DFT results

At the DFT-HSE06 level, Ca11Sb12O41 in P3m1 shows a net magnetic moment of 0.00 μB/formula unit.
At the r²SCAN+U level, FePO4·H2O in C2/c shows a total magnetic moment of 0.00 μB/formula unit.
According to DFT-PBEsol, Sc2B2N in R-3m has a magnetic moment per formula unit of 0.00 μB.
At the DFT (LDA) level, PtCo3Fe4 in Cmmm, No. 65 (remark: another spin order may be lower) shows a total spin moment of 16.92 μB per formula unit.
At the r²SCAN+rVV10 level, AgLiAs2Te4 in C2/m, No. 12 shows a total magnetic moment of 0.00 μB per formula unit.
At the DFT-r2SCAN level, CrMo3Ti2C6 in P3m1, No. 156 shows a magnetic moment of 0.00 μB/formula unit.
According to DFT-r2SCAN, GaNiSi in I4/mmm, No. 139 has a total magnetic moment of 0.00 μB per formula unit.
At the DFT-r2SCAN level, CaRh2Si2 in I4/mmm shows a total magnetic moment of 0.00 μB/formula unit.